| formula | space group | system | theory | remark | result |
|---|---|---|---|---|---|
| CsRb5Te3 | Pnma | - | r2SCAN | - | ion-clamped dielectric constant (r²SCAN) 3.52 |
| SrCoNi2 | R-3m | - | r2SCAN | - | largest local spin moment inside an integration sphere 1.95 Bohr magnetons |
| ZrSe2 | R-3m | - | r2SCAN+rVV10 | - | in-plane (ab) hole effective mass 0.32 m0; effective mass of holes in the c direction 0.98 m0 |
| Ta0.233Nb0.767N | P-6m2 | configurationally random alloy | r2SCAN | - | mixing energy -2.1 meV per atom; Ω (regular solution model) -0.023 eV per shared site; D_calc 9.76 g cm⁻³; deviation from Vegard's law, (V − V_Vegard)/V_Vegard 0.0 % |
| tin monoxide (001)/iron(110) interface | - | - | r2SCAN+rVV10 | - | interface spacing 2.33 Å |
| 3R-NbS2 | R3m | - | r2SCAN+rVV10 | - | avg. Bader vol. (Nb) 12.6 Å3; avg. Bader vol. (S) 23.3 Å3 |
| H4MnAs3NS6 | R3 | - | r2SCAN | - | harmonic average of the effective mass of holes over crystal directions 1.907 m0; maximum local spin moment 4.441 Bohr magnetons |
| AlVO4 | F-43m | at 1.5 GPa | G0W0+BSE | - | electron–hole binding energy of the lowest direct excitonic state 2.833 eV; optical gap (lowest bright exciton) 4.284 eV; n(589 nm) with excitonic effects 1.599 |
| Ni3PtSi2 | P4mm | - | r2SCAN | - | absorptive part of the interband relative permittivity at 3 eV 16; absorptive part of the interband relative permittivity at 5 eV 8.5 |
| LiPbLaSe3 | P21/m | - | r2SCAN+rVV10 | - | volume 27.1 A^3/atom |
| Hg3Zn2Te5 | I-4m2 | - | PET-OMAD-S+D3(BJ) (machine-learned potential) | - | lowest optical-branch frequency at the BZ center (negative for an imaginary mode) 10.89 cm⁻¹ |
| ZrTi2Ni3Si3 | P3m1 | +3% biaxial strain in the (0001) plane | PBEsol | doubtful | orientationally averaged electronic relative permittivity ε_r,∞ 21.72; orientationally averaged refractive index in the long-wavelength limit 4.660 |
| I-42d cadmium silicon arsenide (110)/I-42d magnesium germanium arsenide (110) | - | - | r2SCAN+rVV10 with dielectric-dependent hybrid r2SCAN band edges | not checked against measurements | ΔE_v (CdSiAs2 relative to MgGeAs2) 0.16 eV; ΔE_c (CdSiAs2 relative to MgGeAs2) 0.02 eV |
| P6/mmm YCu5(0001)/P6_3/mmc boron nitride (0001) junction | - | - | r2SCAN+rVV10 | this method failed a lab check: work of separation | separation work 0.492 J/m2 |
| AgBiW2O8 | C2/m | electron transport | r2SCAN + spin-orbit coupling | - | S at carrier concentration 1e+18 cm⁻³ and T = 300 K -588 μV K⁻¹; S at carrier concentration 1e+19 cm⁻³ and T = 300 K -391 μV K⁻¹; S at carrier concentration 1e+20 cm⁻³ and T = 300 K -198 μV K⁻¹; S at carrier concentration 1e+21 cm⁻³ and T = 300 K -53 μV K⁻¹ |
| TiMoGeSi3 | C2 | - | AM05 | - | computed E_gap 0.00 eV |